DFT results

| crystal | symmetry | theory | result |
|---|---|---|---|
| PtSnS | Pca21 | r2SCAN meta-GGA | percent change of axes for 1 percent of volume (a) 0.34; percent change of axes for 1 percent of volume (b) 0.32; percent change of axes for 1 percent of volume (c) 0.34 |
| paralaurionite (Pb(OH)Cl) | - | r²SCAN+rVV10 | percent change of axes for 1 percent of volume (a) 0.21; percent change of axes for 1 percent of volume (b) 0.26; percent change of axes for 1 percent of volume (c) 0.38 |
| Li2PdF6 | P42/mnm | r2SCAN meta-GGA | percent change of axes for 1 percent of volume (a) 0.35; percent change of axes for 1 percent of volume (c) 0.31 |
| ZrF4 | P42/m | r2SCAN meta-GGA | percent change of axes for 1 percent of volume (a) 0.35; percent change of axes for 1 percent of volume (c) 0.30 |
| delafossite AgAlO2 | R-3m | r2SCAN meta-GGA | percent change of axes for 1 percent of volume (a) 0.38; percent change of axes for 1 percent of volume (c) 0.24 |
| Ba3Bi2O6 | I4/mmm | r2SCAN meta-GGA | percent change of axes for 1 percent of volume (a) 0.30; percent change of axes for 1 percent of volume (c) 0.40 |